Calculated properties

compound & symmetry & theory & remark & result \\
\hline
Mn3Sn & Pm-3m, cubic & TM & not the ground state & magnetic moment 6.89 μB/formula unit \\
NaCrSe2 & R3m, rhombohedral & PBEsol+U & another spin order may be lower & net magnetic moment 3.0 μB per formula unit \\
Y2Pd2O5 & P42/m, tetragonal & DFT (r2SCAN) & - & net magnetic moment per f.u. 0.00 μB \\
MnNiGa & P63/mmc, hexagonal & DFT (PBEsol) & - & magnetic moment 3.15 μB/formula unit \\